Calculations on triclinic As2OS2 (P1) with PBEsol+D3(BJ) (remark: doubtful: it relaxed to a cell whose proportions differ from the given one's by over 8%) yield a cell volume of 172.2 Å³ and a number of formula units Z of 2.